- Li7NbO6 (R3): DFT-HSE06 high-frequency dielectric constant 3.26, refractive index (RI) 1.81, optical anisotropy Δn 0.043, optical reflectivity at photon energies below Eg 0.082, clamped-ion polarisability 13.1 Å³ per formula unit
- CoV2O10P2 (P21/c): r2SCAN+U and HSE06 high-frequency dielectric constant 3.68, lattice contribution to the permittivity ε_latt 5.39, refractive index (RI) 1.92, optical anisotropy Δn 0.162, optical reflectivity at photon energies below Eg 0.099, clamped-ion polarisability 19.1 Å³ per formula unit
- V7S8 (P-1): DFT-HSE06 high-frequency dielectric constant 12.2, refractive index (RI) 3.49, optical anisotropy Δn 1.368, optical reflectivity at photon energies below Eg 0.307, clamped-ion polarisability 45.8 Å³ per formula unit
- cotunnite (PbCl2): DFT-HSE06 high-frequency dielectric constant 4.55, refractive index (RI) 2.13, optical anisotropy Δn 0.054, optical reflectivity at photon energies below Eg 0.131, clamped-ion polarisability 10.0 Å³ per formula unit [measured: electronic permittivity 4.5 (square of refractive index), refractive index 2.199 (cotunnite, at 589 nm)]